| Compound | Symmetry | Theory | Result |
|---|---|---|---|
| strontium calcium bismuth oxide Sr4CaBi2O2 | P4/mmm | GGA-PBEsol | cell volume (Z = 1) 246.6 Å³ |
| CrMoF6 | R-3 | GGA-PBE | volume of the unit cell (hexagonal axes, Z = 3) 335.5 Å³ |
| calcium aluminum oxide Ca3AlO | Pm-3m | HSE06 hybrid DFT | volume of the unit cell 113.0 Å³; number of formula units Z 1 |
| hafnium tantalum carbide HfTa2C2 | P-3m1 | r2SCAN meta-GGA | unit cell volume 66.90 Å³; number of formula units Z 1 |
| sodium gallium indium chloride NaGaIn2Cl6 | R-3 | GGA-PBEsol | cell volume V (hexagonal axes) 762.4 Å³; number of atoms in the cell 30 |
| strontium calcium germanide SrCaGe3 | Cmcm | r2SCAN meta-GGA | volume of the unit cell (20 atoms) 510.6 Å³ |
| ordered MgSe0.5Te0.5 | I-42d | r²SCAN+D3(BJ)+SOC | unit cell volume (16 atoms) 468.8 Å³ |
| NiAg3 intermetallic | P4/mmm | GGA-PBEsol | conventional cell volume 60.00 Å³; number of atoms in the cell 4 |
| Nb2MoCr intermetallic | P4/mmm | r2SCAN meta-GGA | unit cell volume 63.64 Å³; number of formula units Z 1 |
| cesium thallium yttrium telluride CsTlY2Te4 | R-3m | r²SCAN+rVV10 | cell volume V (hexagonal axes) 874.6 Å³; number of formula units Z 3; volume per atom 36.44 Å³ |
| Cs6B2AsP3 | P1 | GGA-PBEsol | conventional cell volume 429.4 Å³; number of atoms in the cell 12; volume per atom 35.79 Å³ |
| lithium barium bismuth arsenide Li4Ba3Bi2As2 | Immm | r²SCAN+rVV10 | cell volume V (22 atoms) 589.4 Å³ |
| wurtzite magnesium telluride | - | LAK | unit cell volume 138.7 Å³; number of formula units Z 2 |
| lanthanum manganese silicide LaMnSi3 | I4mm | r2SCAN meta-GGA | cell volume 175.0 Å³; number of formula units Z 2 |
| MgCu | Pm-3m | r²SCAN+rVV10 | unit-cell volume 30.04 Å³; number of atoms in the cell 2 |
| coloradoite (mercury telluride) | - | DFT-LDA | cell volume V 265.9 Å³; number of formula units Z 4 |
| ordered WSe0.75S0.75Te0.5 | P1 | r²SCAN+D3(BJ) | conventional cell volume (12 atoms) 250.0 Å³ |
| lanthanum iron germanide La2FeGe4 | Amm2 | r2SCAN meta-GGA | unit cell volume (Z = 2) 313.0 Å³ |
| ordered Ge0.5Si0.5C | P-6m2 | rev-vdW-DF2 | cell volume V 60.24 Å³; number of atoms in the cell 4 |
| kesterite Cu2ZnGeTe4 | - | GGA-PBEsol | unit cell volume (Z = 2) 425.1 Å³; volume per atom 26.57 Å³ |
| MoNi | P21/m | DFT-LDA | unit-cell volume (Z = 2) 49.82 Å³; volume per atom 12.45 Å³ |
| YbBr2 (ytterbium(II) bromide) | P-3m1 | HSE06+D3 | volume of the unit cell (3 atoms) 97.30 Å³ |
| Ba10As5ClBr4 | R-3m | GGA-PBEsol | cell volume V (hexagonal axes) 2213 Å³; number of formula units Z 3 |
| calcium scandium oxide Ca2Sc2O5 | P4/mmm | r²SCAN+rVV10 | unit cell volume 121.5 Å³; number of formula units Z 1 |